Calculated properties

According to HSE, Rb$_{2}$AgCoO$_{4}$ (space group Amm2) has a calculated smallest valence-to-conduction band separation at the same k-point of 2.83 eV.